- Fe₂PbCl₈ (C2/m): r2SCAN+U+rVV10 shifted to the HSE06 gap long-wavelength limit of the optical refractive index n∞ 1.93, electronic part of the relative permittivity (εel) 3.71, refractive index at 589 nm 2.02, long-wavelength Δn 0.164, optical anisotropy Δn (589 nm) 0.213, Abbe coefficient 12
- Ca₂V(HPO₄)₂(PO₄)·H₂O (C2/c): r2SCAN+U shifted to the HSE06 gap long-wavelength limit of the optical refractive index n∞ 1.65, electronic part of the relative permittivity (εel) 2.73, refractive index at 589 nm 1.67, long-wavelength Δn 0.033, optical anisotropy Δn (589 nm) 0.040, Abbe coefficient 52
- AcTeCl (P4/nmm): r2SCAN+rVV10 shifted to the HSE06 gap long-wavelength limit of the optical refractive index n∞ 2.52, electronic part of the relative permittivity (εel) 6.34, refractive index at 589 nm 2.72, long-wavelength Δn 0.134, optical anisotropy Δn (589 nm) 0.231, direct absorption onset at α = 1 μm⁻¹ 2.23 eV
- C8H12O2 (P21): r2SCAN+rVV10 shifted to the HSE06 gap long-wavelength limit of the optical refractive index n∞ 1.66, electronic part of the relative permittivity (εel) 2.77, refractive index at 589 nm 1.69, long-wavelength Δn 0.238, optical anisotropy Δn (589 nm) 0.272, Abbe coefficient 33
- CsKTe (P4/nmm): r2SCAN+rVV10 shifted to the HSE06 gap long-wavelength limit of the optical refractive index n∞ 1.98, electronic part of the relative permittivity (εel) 3.91, refractive index at 589 nm 2.10, long-wavelength Δn 0.046, optical anisotropy Δn (589 nm) 0.061, Abbe coefficient 9.5
- TlGeRuO₆ (P312): r2SCAN shifted to the HSE06 gap long-wavelength limit of the optical refractive index n∞ 2.56, electronic part of the relative permittivity (εel) 6.55, refractive index at 589 nm 2.94, long-wavelength Δn 0.199, optical anisotropy Δn (589 nm) 0.370, direct absorption onset at α = 1 μm⁻¹ 2.30 eV
- RuCuLaBaO₆ (P1): r2SCAN shifted to the HSE06 gap long-wavelength limit of the optical refractive index n∞ 2.54, electronic part of the relative permittivity (εel) 6.45, refractive index at 589 nm 2.80, long-wavelength Δn 0.230, optical anisotropy Δn (589 nm) 0.413, direct absorption onset at α = 1 μm⁻¹ 2.56 eV
- IOCl (P2₁/c): r2SCAN+rVV10 shifted to the HSE06 gap long-wavelength limit of the optical refractive index n∞ 2.24, electronic part of the relative permittivity (εel) 5.01, refractive index at 589 nm 2.39, long-wavelength Δn 0.569, optical anisotropy Δn (589 nm) 0.689, direct absorption onset at α = 1 μm⁻¹ 2.91 eV
- NbKI₃Cl₃ (R3m): r2SCAN+rVV10 shifted to the HSE06 gap long-wavelength limit of the optical refractive index n∞ 2.34, electronic part of the relative permittivity (εel) 5.46, refractive index at 589 nm 1.93, long-wavelength Δn 0.187, optical anisotropy Δn (589 nm) 1.254, direct absorption onset at α = 1 μm⁻¹ 1.45 eV
- Ca₂KCsSb₂ (P4mm): r2SCAN+rVV10 shifted to the HSE06 gap long-wavelength limit of the optical refractive index n∞ 2.44, electronic part of the relative permittivity (εel) 5.96, refractive index at 589 nm 2.85, long-wavelength Δn 0.006, optical anisotropy Δn (589 nm) 0.024, direct absorption onset at α = 1 μm⁻¹ 2.43 eV
- C₁₄H₁₅NO₂ (P1̄): r2SCAN+rVV10 shifted to the HSE06 gap long-wavelength limit of the optical refractive index n∞ 1.83, electronic part of the relative permittivity (εel) 3.34, refractive index at 589 nm 1.90, long-wavelength Δn 0.467, optical anisotropy Δn (589 nm) 0.583, Abbe coefficient 13
- In₃FeNa₄O₈ (R3̄m): r2SCAN+U shifted to the HSE06 gap long-wavelength limit of the optical refractive index n∞ 1.89, electronic part of the relative permittivity (εel) 3.58, refractive index at 589 nm 1.94, long-wavelength Δn 0.104, optical anisotropy Δn (589 nm) 0.118, Abbe coefficient 24
- cubic SnK₂Br₆ (Fm3̄m): r2SCAN+rVV10 shifted to the HSE06 gap long-wavelength limit of the optical refractive index n∞ 1.88, electronic part of the relative permittivity (εel) 3.54, refractive index at 589 nm 1.96, direct absorption onset at α = 1 μm⁻¹ 2.75 eV, calculated excess of the optical onset over the energy gap 0.59 eV, direct absorption onset at α = 10 μm⁻¹ 3.67 eV
- Bi₂Ca₂Sr (P3̄m1): r2SCAN shifted to the HSE06 gap + spin-orbit coupling long-wavelength limit of the optical refractive index n∞ 3.01, electronic part of the relative permittivity (εel) 9.06, refractive index at 589 nm 3.73, long-wavelength Δn 0.103, optical anisotropy Δn (589 nm) 0.321, direct absorption onset at α = 1 μm⁻¹ 1.41 eV
- Ra2InTaO6 (Fm-3m): r2SCAN shifted to the HSE06 gap long-wavelength limit of the optical refractive index n∞ 2.05, electronic part of the relative permittivity (εel) 4.19, refractive index at 589 nm 2.09, Abbe coefficient 39, direct absorption onset at α = 1 μm⁻¹ 5.94 eV, calculated excess of the optical onset over the energy gap 0.29 eV
- MgCs₂Br₄ (I4/mmm): r2SCAN+rVV10 shifted to the HSE06 gap long-wavelength limit of the optical refractive index n∞ 1.74, electronic part of the relative permittivity (εel) 3.02, refractive index at 589 nm 1.77, long-wavelength Δn 0.005, optical anisotropy Δn (589 nm) 0.006, Abbe coefficient 36
- UH₂I₂ (P3̄m1): r2SCAN+rVV10 shifted to the HSE06 gap long-wavelength limit of the optical refractive index n∞ 2.45, electronic part of the relative permittivity (εel) 6.02, refractive index at 589 nm 2.58, long-wavelength Δn 0.019, optical anisotropy Δn (589 nm) 0.022, direct absorption onset at α = 1 μm⁻¹ 2.66 eV
- Bi₆MgO₂₀As₄ (P1̄): r2SCAN shifted to the HSE06 gap long-wavelength limit of the optical refractive index n∞ 2.06, electronic part of the relative permittivity (εel) 4.23, refractive index at 589 nm 2.11, long-wavelength Δn 0.041, optical anisotropy Δn (589 nm) 0.046, Abbe coefficient 28
- LiRb₃Si₄ (Pnma): r2SCAN shifted to the HSE06 gap long-wavelength limit of the optical refractive index n∞ 2.64, electronic part of the relative permittivity (εel) 6.98, refractive index at 589 nm 3.33, long-wavelength Δn 0.100, optical anisotropy Δn (589 nm) 0.401, direct absorption onset at α = 1 μm⁻¹ 2.14 eV
- ZrBaSi₂O₇ (C2): r2SCAN shifted to the HSE06 gap long-wavelength limit of the optical refractive index n∞ 1.77, electronic part of the relative permittivity (εel) 3.14, refractive index at 589 nm 1.79, long-wavelength Δn 0.040, optical anisotropy Δn (589 nm) 0.041, Abbe coefficient 51
- BiDyK₂Se₄ (P2/m): r2SCAN+rVV10 shifted to the HSE06 gap long-wavelength limit of the optical refractive index n∞ 2.60, electronic part of the relative permittivity (εel) 6.78, refractive index at 589 nm 2.88, long-wavelength Δn 0.229, optical anisotropy Δn (589 nm) 0.359, direct absorption onset at α = 1 μm⁻¹ 2.75 eV
- Lu₃PO₃ (C2/m): r2SCAN shifted to the HSE06 gap long-wavelength limit of the optical refractive index n∞ 2.55, electronic part of the relative permittivity (εel) 6.52, refractive index at 589 nm 2.82, long-wavelength Δn 0.371, optical anisotropy Δn (589 nm) 0.720, direct absorption onset at α = 1 μm⁻¹ 2.40 eV
- tavorite LiVPO₄F: r2SCAN+U shifted to the HSE06 gap long-wavelength limit of the optical refractive index n∞ 1.69, electronic part of the relative permittivity (εel) 2.87, refractive index at 589 nm 1.72, long-wavelength Δn 0.111, optical anisotropy Δn (589 nm) 0.126, Abbe coefficient 37
- SnCr₂Ag₂S₆ (C2/m): r2SCAN shifted to the HSE06 gap long-wavelength limit of the optical refractive index n∞ 2.63, electronic part of the relative permittivity (εel) 6.94, refractive index at 589 nm 2.91, long-wavelength Δn 0.082, optical anisotropy Δn (589 nm) 0.191, direct absorption onset at α = 1 μm⁻¹ 2.71 eV